Calculations on Fe$_{4}$CeSb$_{12}$ skutterudite with r2SCAN yield a magnetic moment of 0.00 μB/formula unit.
With r2SCAN, we obtain for GaAlF$_{6}$ (gallium aluminum fluoride) (P312, trigonal) a magnetic moment of 0.00 μB/formula unit.
Calculations on PbSb$_{2}$O$_{6}$ (P-31m, trigonal) with r2SCAN yield a magnetic moment of 0.00 μB/formula unit.
With LDA, we obtain for the Co-Pd-Ni-Cu compound CoPd$_{4}$Ni$_{2}$Cu (P4mm, tetragonal) (remark: doubtful: the k-mesh, or the interpolation on it, may be too coarse; another spin order may be lower) a magnetic moment of 4.32 μB/formula unit.
With r2SCAN+D4, we obtain for Cd$_{2}$Si$_{2}$As$_{3}$P (C2, monoclinic) a magnetic moment of 0.00 μB/formula unit.
With r2SCAN, we obtain for Rb$_{2}$AgAuTe$_{2}$ (rubidium silver gold telluride) (P2/m, monoclinic) a magnetic moment of 0.00 μB/formula unit.
With r2SCAN+rVV10, we obtain for Cs$_{2}$Co$_{2}$PtSe$_{4}$ (cesium cobalt platinum selenide) (Fmmm, orthorhombic) a magnetic moment of 0.00 μB/formula unit.
With PBEsol, we obtain for Fe2CoNi (P4/mmm) (remark: doubtful) a magnetic moment of 7.76 μB/formula unit.
With HSE06, we obtain for La2MgSnO6 (P21/c) a magnetic moment of 0.00 μB/formula unit.
With PBE, we obtain for TlPS$_{3}$ (Immm, orthorhombic) a magnetic moment of 0.00 μB/formula unit.
With r2SCAN+rVV10, we obtain for the Rh-In-Ga compound Rh$_{2}$InGa (Fm-3m, cubic) a magnetic moment of 0.00 μB/formula unit.
Calculations on GeSe$_{3}$S (Pna2$_{1}$, orthorhombic) with r2SCAN+rVV10 yield a magnetic moment of 0.00 μB/formula unit.
With PBEsol+SOC, we obtain for the Co-Cu-Al compound Co$_{2}$CuAl (Fmmm, orthorhombic) (remark: another spin order may be lower) a magnetic moment of 2.10 μB/formula unit.
With r2SCAN, we obtain for the V-Mn compound V$_{2}$Mn (I4/mmm, tetragonal) (remark: the magnetic order is undecided) a magnetic moment of 0.00 μB/formula unit.
Calculations on Si$_{3}$O$_{6}$S (P1, triclinic) with r2SCAN yield a magnetic moment of 0.00 μB/formula unit.
With r2SCAN+rVV10, we obtain for TaMgSbO$_{6}$ (P3, trigonal) a magnetic moment of 0.00 μB/formula unit.